First-principles data

| Crystal | Space group | System | Functional | Isomer shift at Sb nuclei (InSb standard) [mm/s] | Quadrupole coupling eQV_zz at the Sb site [mm/s] | Vzz at the Sb nucleus [×10²¹ V/m²] | ηQ(Sb) |
|---|---|---|---|---|---|---|---|
| Ti6AgSb2 | P-62m, No. 189 | 121Sb Mössbauer resonance | DFT-r2SCAN | 2.14 | -3.19 | 7.27 | 0.00 |